Compound, Symmetry, Functional, Calculated smallest same-k valence-to-conduction gap with SOC [eV]
tetragonal AuCs2HI6, No. 139, r2SCAN+rVV10, 0.97
monoclinic CdTl2F8, No. 12, r2SCAN meta-GGA, 2.35
monoclinic IrKRb2F6, No. 12, r2SCAN meta-GGA, 2.81